Computed values

Within r²SCAN+SOC, SrTa2O6 (space group C2/m) is found to have a spin splitting ΔEVB of 0.00 meV, a linear spin-splitting coefficient for holes of 0.00 eV Å, a conduction band spin-splitting energy of 0.00 meV and a spin-splitting strength α in the conduction band of 0.00 eV Å.